Simulation summary

compound, space group, method, result
Sr-Cu-Au-Al compound Sr2CuAu3Al4, P-4m2, r2SCAN meta-GGA, distance to the convex hull 31 meV atom⁻¹; E_coh 3.80 eV per atom; electronic density of states at the Fermi level N(E_F) 0.46 per eV per atom; bare linear specific-heat coefficient γ_b 11.0 mJ/(mol K²); volumetric mass density 7.50 g/cm3; SOC-corrected formation energy -0.616 eV per atom
La-Mg-Ga compound La3Mg2Ga4, C2/m, r2SCAN meta-GGA, distance to the convex hull 72 meV atom⁻¹; E_coh 3.52 eV per atom; electronic density of states at the Fermi level N(E_F) 0.49 per eV per atom; bare linear specific-heat coefficient γ_b 10.44 mJ/(mol K²); volumetric mass density 5.43 g/cm3
YPtGe, P-6m2, r2SCAN meta-GGA, distance to the convex hull 49 meV atom⁻¹; E_coh 5.75 eV per atom; electronic density of states at the Fermi level N(E_F) 0.48 per eV per atom; bare linear specific-heat coefficient γ_b 3.39 mJ/(mol K²); volumetric mass density 9.93 g/cm3; SOC-corrected formation energy -1.173 eV per atom
Y2IrSb, Amm2, r2SCAN meta-GGA, distance to the convex hull 111 meV atom⁻¹; E_coh 5.50 eV per atom; electronic density of states at the Fermi level N(E_F) 0.34 per eV per atom; bare linear specific-heat coefficient γ_b 3.16 mJ/(mol K²); volumetric mass density 8.41 g/cm3; SOC-corrected formation energy -1.005 eV per atom
PdAsS, Pca21, r2SCAN meta-GGA, distance to the convex hull 12 meV atom⁻¹; E_coh 3.71 eV per atom; electronic density of states at the Fermi level N(E_F) 0.53 per eV per atom; bare linear specific-heat coefficient γ_b 3.78 mJ/(mol K²); volumetric mass density 6.59 g/cm3
Hf5NbIn2, I4/mmm, r2SCAN meta-GGA, distance to the convex hull 77 meV atom⁻¹; E_coh 5.49 eV per atom; electronic density of states at the Fermi level N(E_F) 0.71 per eV per atom; bare linear specific-heat coefficient γ_b 13.36 mJ/(mol K²); volumetric mass density 11.67 g/cm3; SOC-corrected formation energy -0.110 eV per atom
Nb4SiC2As, P-6m2, r2SCAN meta-GGA, distance to the convex hull 40 meV atom⁻¹; E_coh 6.74 eV per atom; electronic density of states at the Fermi level N(E_F) 0.30 per eV per atom; bare linear specific-heat coefficient γ_b 5.68 mJ/(mol K²); volumetric mass density 7.31 g/cm3
Ce2PH4, R-3m, r2SCAN meta-GGA, distance to the convex hull 32 meV atom⁻¹; E_coh 3.81 eV per atom; electronic density of states at the Fermi level N(E_F) 0.66 per eV per atom; bare linear specific-heat coefficient γ_b 10.85 mJ/(mol K²); volumetric mass density 5.60 g/cm3